TiRh2Ni [No. 123] | GAM | conventional cell volume: 54.46 Å³ | number of formula units Z: 1
AgAuCuVTe4 [No. 16] | PBEsol | conventional cell volume (8 atoms): 223.6 Å³
PAt3 [No. 148] | vdW-DF2 (remark: doubtful: it relaxed to a cell whose proportions differ from the given one's by over 8%) | conventional cell volume (hexagonal axes, 24 atoms): 1147 Å³
α-Sm [R-3m] | r²SCAN+rVV10 | conventional cell volume (hexagonal axes): 302.8 Å³ | number of atoms in the cell: 9 | volume per atom: 33.65 Å³
barium peroxide [No. 71] | mBEEF | conventional cell volume (6 atoms): 112.4 Å³
CsSr5N10 [No. 129] | r²SCAN+rVV10 | conventional cell volume: 583.4 Å³ | number of formula units Z: 2
Ti2Ni3Ir3 [No. 47] | r2SCAN | conventional cell volume: 103.6 Å³ | number of formula units Z: 1
TiNi2Al5 [I4/mmm] | PBEsol | conventional cell volume: 217.9 Å³ | number of formula units Z: 2
HfZrTiTe6 [No. 8] | r²SCAN+D3(BJ) | conventional cell volume (Z = 2): 531.9 Å³
NbNi4B2 [Cmmm] | r2SCAN | conventional cell volume (Z = 2): 137.9 Å³ | volume per atom: 9.850 Å³
CdHgV2O7 [No. 5] | SevenNet-l3i5 (machine-learned potential) | conventional cell volume: 336.5 Å³ | number of formula units Z: 2
stishovite (silicon dioxide) [No. 136] | LDA | conventional cell volume (Z = 2): 46.31 Å³ | volume per atom: 7.719 Å³
K4LiRh3O8 [No. 166] | r2SCAN | conventional cell volume (hexagonal axes): 599.0 Å³ | number of formula units Z: 3 | volume per atom: 12.48 Å³
BaPt2B [No. 127] | PBEsol | conventional cell volume: 174.6 Å³ | number of atoms in the cell: 8
In4AlGaN6 [No. 6] | PET-OMat-S (machine-learned potential) | conventional cell volume: 171.8 Å³ | number of formula units Z: 1
RhZn3Sb3 [No. 6] | r²SCAN+rVV10 | conventional cell volume (70 atoms): 1466 Å³ | volume per atom: 20.95 Å³